First-principles data

[r2SCAN+rVV10] CsCeS2Cl (#11): principal EFG component Vzz at the Cs site = -7.47 ×10²¹ V/m², EFG asymmetry (Cs) = 0.91, magnitude of the Cs quadrupole coupling constant = 0.619 MHz, highest-frequency Cs NQR line = 0.121 MHz, principal EFG component Vzz at the Ce site = -9.80 ×10²¹ V/m², EFG asymmetry (Ce) = 0.84
[r2SCAN+U] PuBO3 (P21/m): principal EFG component Vzz at the B site = 2.68 ×10²¹ V/m², EFG asymmetry (B) = 0.02, magnitude of the B quadrupole coupling constant = 2.63 MHz, highest-frequency B NQR line = 1.31 MHz
[r2SCAN+rVV10] K2CeCl8 (#12): principal EFG component Vzz at the K site = 1.36 ×10²¹ V/m², EFG asymmetry (K) = 0.31, magnitude of the K quadrupole coupling constant = 1.98 MHz, highest-frequency K NQR line = 1.00 MHz, principal EFG component Vzz at the Ce site = 3.68 ×10²¹ V/m², EFG asymmetry (Ce) = 0.67
[r2SCAN+rVV10] LaYGeCl2 (P3m1): principal EFG component Vzz at the Ge site = -0.77 ×10²¹ V/m², EFG asymmetry (Ge) = 0.00, magnitude of the Ge quadrupole coupling constant = 3.66 MHz, highest-frequency Ge NQR line = 0.609 MHz
[r2SCAN] antiperovskite Mn3SnN (#221): principal EFG component Vzz at the N site = 0.84 ×10²¹ V/m², EFG asymmetry (N) = 0.00, magnitude of the N quadrupole coupling constant = 0.417 MHz, highest-frequency N NQR line = 0.313 MHz
[r2SCAN+rVV10] K2TeS4 (C2/m): principal EFG component Vzz at the S site = 23.0 ×10²¹ V/m², EFG asymmetry (S) = 0.67, magnitude of the S quadrupole coupling constant = 38.6 MHz, highest-frequency S NQR line = 20.7 MHz
[r2SCAN] Sc2IrGe (P21/m): principal EFG component Vzz at the Ge site = 14.2 ×10²¹ V/m², EFG asymmetry (Ge) = 0.08, magnitude of the Ge quadrupole coupling constant = 67.3 MHz, highest-frequency Ge NQR line = 11.2 MHz
[r2SCAN] Sr2Pt4CuAs3 (P-4m2): principal EFG component Vzz at the Sr site = -0.84 ×10²¹ V/m², EFG asymmetry (Sr) = 0.57, magnitude of the Sr quadrupole coupling constant = 6.19 MHz, highest-frequency Sr NQR line = 1.00 MHz, principal EFG component Vzz at the Cu site = 1.68 ×10²¹ V/m², EFG asymmetry (Cu) = 0.00
[r2SCAN] ScMg4Ag (#123): principal EFG component Vzz at the Sc site = 1.51 ×10²¹ V/m², EFG asymmetry (Sc) = 0.00, magnitude of the Sc quadrupole coupling constant = 8.05 MHz, highest-frequency Sc NQR line = 1.72 MHz, principal EFG component Vzz at the Ag site = -0.70 ×10²¹ V/m², EFG asymmetry (Ag) = 0.00
[r2SCAN] Sc2Pd5Sn (#55): principal EFG component Vzz at the Sc site = -0.36 ×10²¹ V/m², EFG asymmetry (Sc) = 0.05, magnitude of the Sc quadrupole coupling constant = 1.89 MHz, highest-frequency Sc NQR line = 0.406 MHz, principal EFG component Vzz at the Sn site = 7.89 ×10²¹ V/m², EFG asymmetry (Sn) = 0.70
[r2SCAN+U] Mg2CrTa2O8 (P-1): principal EFG component Vzz at the Cr site = -4.58 ×10²¹ V/m², EFG asymmetry (Cr) = 0.25, magnitude of the Cr quadrupole coupling constant = 16.6 MHz, highest-frequency Cr NQR line = 8.39 MHz
[r2SCAN+U] Na4CoPoO6 (P2/c): principal EFG component Vzz at the Co site = 10.3 ×10²¹ V/m², EFG asymmetry (Co) = 0.69, magnitude of the Co quadrupole coupling constant = 105 MHz, highest-frequency Co NQR line = 21.4 MHz, principal EFG component Vzz at the Po site = -1.22 ×10²¹ V/m², EFG asymmetry (Po) = 0.69
[r2SCAN] Ca2Ir2Ge2B (#12): principal EFG component Vzz at the Ca site = 0.79 ×10²¹ V/m², EFG asymmetry (Ca) = 0.57, magnitude of the Ca quadrupole coupling constant = 0.784 MHz, highest-frequency Ca NQR line = 0.162 MHz, principal EFG component Vzz at the Ge site = 9.68 ×10²¹ V/m², EFG asymmetry (Ge) = 0.73
[r2SCAN] SrPt2AlSi (P4/nmm): principal EFG component Vzz at the Sr site = 2.75 ×10²¹ V/m², EFG asymmetry (Sr) = 0.00, magnitude of the Sr quadrupole coupling constant = 20.3 MHz, highest-frequency Sr NQR line = 3.38 MHz, principal EFG component Vzz at the Al site = -0.74 ×10²¹ V/m², EFG asymmetry (Al) = 0.00
[r2SCAN] Li3CrO4Cl (#129): principal EFG component Vzz at the Cr site = -2.19 ×10²¹ V/m², EFG asymmetry (Cr) = 0.00, magnitude of the Cr quadrupole coupling constant = 7.96 MHz, highest-frequency Cr NQR line = 3.98 MHz, principal EFG component Vzz at the Cl site = -1.38 ×10²¹ V/m², EFG asymmetry (Cl) = 0.00
[r2SCAN+U] NiCo2RhO6 (#146): principal EFG component Vzz at the Ni site = -0.11 ×10²¹ V/m², EFG asymmetry (Ni) = 0.00, magnitude of the Ni quadrupole coupling constant = 0.445 MHz, highest-frequency Ni NQR line = 0.222 MHz, principal EFG component Vzz at the Rh site = -2.30 ×10²¹ V/m², EFG asymmetry (Rh) = 0.00
[r2SCAN] YbNi2Ge2 (I4/mmm): principal EFG component Vzz at the Ni site = 0.00 ×10²¹ V/m², principal EFG component Vzz at the Ge site = 7.59 ×10²¹ V/m², EFG asymmetry (Ge) = 0.00, magnitude of the Ge quadrupole coupling constant = 36.0 MHz, highest-frequency Ge NQR line = 5.99 MHz
[r2SCAN] cubic Laves phase LuAl2 (#227): principal EFG component Vzz at the Lu site = 0.00 ×10²¹ V/m², principal EFG component Vzz at the Al site = 0.85 ×10²¹ V/m², EFG asymmetry (Al) = 0.00, magnitude of the Al quadrupole coupling constant = 3.01 MHz, highest-frequency Al NQR line = 0.902 MHz
[r2SCAN] Rh2TaSi (Cmcm): principal EFG component Vzz at the Rh site = 4.98 ×10²¹ V/m², EFG asymmetry (Rh) = 0.34, principal EFG component Vzz at the Ta site = 4.90 ×10²¹ V/m², EFG asymmetry (Ta) = 0.77, magnitude of the Ta quadrupole coupling constant = 376 MHz, highest-frequency Ta NQR line = 75.4 MHz
[r2SCAN] Pt9Al2Sb (#123): principal EFG component Vzz at the Al site = -0.20 ×10²¹ V/m², EFG asymmetry (Al) = 0.00, magnitude of the Al quadrupole coupling constant = 0.700 MHz, highest-frequency Al NQR line = 0.210 MHz, principal EFG component Vzz at the Sb site = 6.07 ×10²¹ V/m², EFG asymmetry (Sb) = 0.00
[r2SCAN] Sr6PbO8 (#225): principal EFG component Vzz at the Sr site = 6.46 ×10²¹ V/m², EFG asymmetry (Sr) = 0.71, magnitude of the Sr quadrupole coupling constant = 47.7 MHz, highest-frequency Sr NQR line = 7.61 MHz, principal EFG component Vzz at the Pb site = 0.00 ×10²¹ V/m²
[r2SCAN+rVV10] Y6BiP2Se3 (#12): principal EFG component Vzz at the Bi site = 3.62 ×10²¹ V/m², EFG asymmetry (Bi) = 0.05, magnitude of the Bi quadrupole coupling constant = 36.9 MHz, highest-frequency Bi NQR line = 6.15 MHz, principal EFG component Vzz at the P site = 0.58 ×10²¹ V/m², EFG asymmetry (P) = 0.86
[r2SCAN] CuGaTiSe3 (#63): principal EFG component Vzz at the Ga site = 0.76 ×10²¹ V/m², EFG asymmetry (Ga) = 0.05, magnitude of the Ga quadrupole coupling constant = 3.14 MHz, highest-frequency Ga NQR line = 1.57 MHz, principal EFG component Vzz at the Cu site = -0.29 ×10²¹ V/m², EFG asymmetry (Cu) = 0.21
[r2SCAN] Ba3PdAg (Cmcm): principal EFG component Vzz at the Pd site = -1.86 ×10²¹ V/m², EFG asymmetry (Pd) = 0.64, magnitude of the Pd quadrupole coupling constant = 29.6 MHz, highest-frequency Pd NQR line = 8.31 MHz, principal EFG component Vzz at the Ag site = -4.04 ×10²¹ V/m², EFG asymmetry (Ag) = 0.71